Task: estimate the r²SCAN, with independent particles result for Ca3LaRh4 in R-3m, rhombohedral (gap: HSE06, wavelength: 365, period: 100, width: 30, height: 150).
Answer: film RI at 365 nm 1.76 and film k at 365 nm 1.88

Q: What does PBEsol, with independent particles give for Ti2V in I4/mmm (gap: HSE06, wavelength: 365, period: 100, width: 30, height: 150)?
A: The film RI at 365 nm is 3.25 and the film k at 365 nm is 3.57.